{"compound": "tetragonal bismuth aluminum selenide BiAl₂Se₄", "space_group": "P4/nnc", "method": "r²SCAN+rVV10", "bulk over shear modulus": 1.23, "longitudinal sound speed [km/s]": 3.27, "transverse sound speed [km/s]": 2.04, "mean sound speed [km/s]": 2.25, "Debye temperature [K]": 223, "minimum lattice thermal conductivity [W/(m K)]": 0.45}
{"compound": "Mn(SeO4)2", "space_group": "C2/m", "method": "r²SCAN+rVV10", "bulk over shear modulus": 1.91, "longitudinal sound speed [km/s]": 3.17, "transverse sound speed [km/s]": 1.76, "mean sound speed [km/s]": 1.96, "Debye temperature [K]": 246, "minimum lattice thermal conductivity [W/(m K)]": 0.66}
{"compound": "tetragonal Sr₂Mg₃AlSn₄ intermetallic", "space_group": "P4̄m2", "method": "DFT-r2SCAN", "remark": "metallic, and in good metals electrons carry most of the heat", "bulk over shear modulus": 4.17, "longitudinal sound speed [km/s]": 3.54, "transverse sound speed [km/s]": 1.51, "mean sound speed [km/s]": 1.71, "Debye temperature [K]": 168, "minimum lattice thermal conductivity [W/(m K)]": 0.40}
{"compound": "BaCu2S3", "space_group": "Immm", "method": "DFT-r2SCAN", "remark": "metallic, and in good metals electrons carry most of the heat", "bulk over shear modulus": 3.28, "longitudinal sound speed [km/s]": 4.48, "transverse sound speed [km/s]": 2.09, "mean sound speed [km/s]": 2.35, "Debye temperature [K]": 257, "minimum lattice thermal conductivity [W/(m K)]": 0.65}
{"compound": "α-cesium molybdate", "method": "DFT-r2SCAN", "bulk over shear modulus": 2.76, "longitudinal sound speed [km/s]": 2.73, "transverse sound speed [km/s]": 1.35, "mean sound speed [km/s]": 1.51, "Debye temperature [K]": 158, "minimum lattice thermal conductivity [W/(m K)]": 0.37}
{"compound": "hexagonal Ca₂PtZn₃ intermetallic", "space_group": "P6₃/mmc", "method": "DFT-r2SCAN", "remark": "metallic, and in good metals electrons carry most of the heat", "bulk over shear modulus": 2.09, "longitudinal sound speed [km/s]": 4.16, "transverse sound speed [km/s]": 2.24, "mean sound speed [km/s]": 2.50, "Debye temperature [K]": 280, "minimum lattice thermal conductivity [W/(m K)]": 0.68}
{"compound": "rhombohedral scandium iridium oxide Sc₃IrO", "space_group": "R3̄c", "method": "DFT-r2SCAN", "remark": "metallic, and in good metals electrons carry most of the heat", "bulk over shear modulus": 2.64, "longitudinal sound speed [km/s]": 5.32, "transverse sound speed [km/s]": 2.67, "mean sound speed [km/s]": 3.00, "Debye temperature [K]": 353, "minimum lattice thermal conductivity [W/(m K)]": 0.93}
{"compound": "tetragonal calcium manganese nickel germanide Ca₂MnNi₃Ge₄", "space_group": "P4̄m2", "method": "DFT-r2SCAN", "remark": "metallic, and in good metals electrons carry most of the heat", "bulk over shear modulus": 2.09, "longitudinal sound speed [km/s]": 5.12, "transverse sound speed [km/s]": 2.76, "mean sound speed [km/s]": 3.09, "Debye temperature [K]": 360, "minimum lattice thermal conductivity [W/(m K)]": 0.91}
{"compound": "monoclinic C₁₃H₉AgN₄O₃", "space_group": "Cc", "method": "r²SCAN+rVV10", "bulk over shear modulus": 2.36, "longitudinal sound speed [km/s]": 3.63, "transverse sound speed [km/s]": 1.89, "mean sound speed [km/s]": 2.11, "Debye temperature [K]": 295, "minimum lattice thermal conductivity [W/(m K)]": 0.90}
{"compound": "monoclinic manganese nickel arsenide MnNiAs₄", "space_group": "P2/m", "method": "DFT-r2SCAN", "remark": "metallic, and in good metals electrons carry most of the heat", "bulk over shear modulus": 1.53, "longitudinal sound speed [km/s]": 4.81, "transverse sound speed [km/s]": 2.84, "mean sound speed [km/s]": 3.15, "Debye temperature [K]": 363, "minimum lattice thermal conductivity [W/(m K)]": 0.88}
{"compound": "Zr5Rh4Zn", "space_group": "P4/mmm", "method": "DFT-r2SCAN", "remark": "metallic, and in good metals electrons carry most of the heat", "bulk over shear modulus": 4.05, "longitudinal sound speed [km/s]": 4.93, "transverse sound speed [km/s]": 2.12, "mean sound speed [km/s]": 2.40, "Debye temperature [K]": 274, "minimum lattice thermal conductivity [W/(m K)]": 0.75}
{"compound": "monoclinic Ni1 O6 Pd2 Se1", "space_group": "C2/c", "method": "r²SCAN+U", "bulk over shear modulus": 2.05, "longitudinal sound speed [km/s]": 6.00, "transverse sound speed [km/s]": 3.26, "mean sound speed [km/s]": 3.64, "Debye temperature [K]": 482, "minimum lattice thermal conductivity [W/(m K)]": 1.4}
{"compound": "monoclinic uranium titanium iodide UTiI₆", "space_group": "C2/m", "method": "r²SCAN+U+rVV10", "bulk over shear modulus": 1.69, "longitudinal sound speed [km/s]": 2.00, "transverse sound speed [km/s]": 1.15, "mean sound speed [km/s]": 1.28, "Debye temperature [K]": 110, "minimum lattice thermal conductivity [W/(m K)]": 0.20}
{"compound": "orthorhombic tantalum nickel boride TaNiB₂", "space_group": "Pnma", "method": "DFT-r2SCAN", "remark": "metallic, and in good metals electrons carry most of the heat", "bulk over shear modulus": 1.53, "longitudinal sound speed [km/s]": 7.02, "transverse sound speed [km/s]": 4.15, "mean sound speed [km/s]": 4.60, "Debye temperature [K]": 647, "minimum lattice thermal conductivity [W/(m K)]": 1.9}
{"compound": "tetragonal Mg₁₂PdIn₃ intermetallic", "space_group": "P4/mmm", "method": "DFT-r2SCAN", "remark": "metallic, and in good metals electrons carry most of the heat", "bulk over shear modulus": 2.22, "longitudinal sound speed [km/s]": 4.62, "transverse sound speed [km/s]": 2.45, "mean sound speed [km/s]": 2.74, "Debye temperature [K]": 295, "minimum lattice thermal conductivity [W/(m K)]": 0.69}
{"compound": "LaSeF", "space_group": "P-6m2", "method": "DFT-r2SCAN", "bulk over shear modulus": 2.01, "longitudinal sound speed [km/s]": 4.82, "transverse sound speed [km/s]": 2.64, "mean sound speed [km/s]": 2.94, "Debye temperature [K]": 315, "minimum lattice thermal conductivity [W/(m K)]": 0.73}
{"compound": "trigonal manganese rhodium iridium oxide MnRhIrO₆", "space_group": "P3̄1c", "method": "r²SCAN+U", "remark": "metallic, and in good metals electrons carry most of the heat", "bulk over shear modulus": 2.15, "longitudinal sound speed [km/s]": 4.64, "transverse sound speed [km/s]": 2.48, "mean sound speed [km/s]": 2.77, "Debye temperature [K]": 376, "minimum lattice thermal conductivity [W/(m K)]": 1.1}
{"compound": "tetragonal Zr₂NbRu intermetallic", "space_group": "P4/mmm", "method": "DFT-r2SCAN", "remark": "metallic, and in good metals electrons carry most of the heat", "bulk over shear modulus": 2.48, "longitudinal sound speed [km/s]": 5.26, "transverse sound speed [km/s]": 2.69, "mean sound speed [km/s]": 3.02, "Debye temperature [K]": 338, "minimum lattice thermal conductivity [W/(m K)]": 0.84}
{"compound": "rhombohedral SrZrO₃ (strontium zirconate)", "space_group": "R3̄", "method": "DFT-r2SCAN", "bulk over shear modulus": 2.39, "longitudinal sound speed [km/s]": 6.22, "transverse sound speed [km/s]": 3.22, "mean sound speed [km/s]": 3.61, "Debye temperature [K]": 436, "minimum lattice thermal conductivity [W/(m K)]": 1.2}
{"compound": "cubic ZrFe₄Ni intermetallic", "space_group": "F4̄3m", "method": "DFT-r2SCAN", "remark": "metallic, and in good metals electrons carry most of the heat", "bulk over shear modulus": 2.12, "longitudinal sound speed [km/s]": 5.76, "transverse sound speed [km/s]": 3.10, "mean sound speed [km/s]": 3.46, "Debye temperature [K]": 435, "minimum lattice thermal conductivity [W/(m K)]": 1.2}
{"compound": "rhombohedral As3 La8 Sb1 Te4", "space_group": "R3̄m", "method": "r²SCAN+rVV10", "remark": "metallic, and in good metals electrons carry most of the heat", "bulk over shear modulus": 1.82, "longitudinal sound speed [km/s]": 4.17, "transverse sound speed [km/s]": 2.35, "mean sound speed [km/s]": 2.61, "Debye temperature [K]": 244, "minimum lattice thermal conductivity [W/(m K)]": 0.49}
{"compound": "tetragonal Zr₂Pt₂GaBi intermetallic", "space_group": "I4̄2d", "method": "DFT-r2SCAN", "bulk over shear modulus": 2.31, "longitudinal sound speed [km/s]": 4.41, "transverse sound speed [km/s]": 2.31, "mean sound speed [km/s]": 2.59, "Debye temperature [K]": 278, "minimum lattice thermal conductivity [W/(m K)]": 0.65}
{"compound": "monoclinic CaMg₉Pd₃ intermetallic", "space_group": "C2/m", "method": "DFT-r2SCAN", "remark": "metallic, and in good metals electrons carry most of the heat", "bulk over shear modulus": 2.25, "longitudinal sound speed [km/s]": 5.00, "transverse sound speed [km/s]": 2.64, "mean sound speed [km/s]": 2.95, "Debye temperature [K]": 322, "minimum lattice thermal conductivity [W/(m K)]": 0.77}
{"compound": "orthorhombic barium titanium ruthenium oxide Ba₁₀TiRu₄O₂₀", "space_group": "Fmm2", "method": "DFT-r2SCAN", "remark": "metallic, and in good metals electrons carry most of the heat", "bulk over shear modulus": 2.02, "longitudinal sound speed [km/s]": 5.36, "transverse sound speed [km/s]": 2.93, "mean sound speed [km/s]": 3.26, "Debye temperature [K]": 391, "minimum lattice thermal conductivity [W/(m K)]": 1.0}